First-principles data

formula  symmetry  functional  interband ε_2 averaged over 800–2500 nm
ordered SrGa2.5Al1.5  Ibam, No. 72  r2SCAN  26
Zr2ZnGe2  C2/m  r2SCAN  37
intermetallic Zr3RhPt2Al3  P-62m, No. 189  r2SCAN  26
intermetallic CaY2Cu9  R-3m, No. 166  r2SCAN  52
Ta3Nb3B4  Amm2  r2SCAN  34
Rh2IrPt2  Immm  r2SCAN  100
platinum zinc silicide Pt8Zn2Si  C2/m, No. 12  r2SCAN  52
intermetallic TiVAl2  P4/mmm, No. 123  r2SCAN  31